First-principles data

Task: estimate the r2SCAN result for Co0.71Zr0.07B0.22 metallic glass (remark: a learned potential made the glass).
Answer: cv (harmonic, 500 K) 0.464 kJ/(kg K) and cv (harmonic, 600 K) 0.472 kJ/(kg K)